DFT results

Crystal; Space group; Case; Method; Share of the heat-carrying phonons' scattering that is by four-phonon collisions at 300 K by the Boltzmann equation in r2SCAN [%]; Free path beyond which half of the heat is carried at 300 K by the Boltzmann equation in r2SCAN [nm]
MnGeO₄; Cmmm; temperature: 300; r2SCAN; 3.7; 73.4